Within r²SCAN, scheelite scandium orthovanadate is found to have a hole mass (in the ab plane) of 1.9 m_e and a hole mass (along c) of 40 m_e.
In(O2)F4 (C2/m) was studied in r2SCAN+rVV10, where its hole mass (along b) equals 2.3 m_e, its hole mass (at 24° from the normal to the bc plane) equals 3.1 m_e and its hole mass (at 13° from [10−1]) equals 12 m_e.
NpHo3Cs3S8 (R-3m) was studied in r2SCAN+rVV10, where its hole mass (in the ab plane) equals 1.6 m_e and its hole mass (along c) equals 13 m_e.
Within r²SCAN, Cu2Ba3O4F2 (I4/mmm) is found to have a hole mass (in the ab plane) of 0.34 m_e.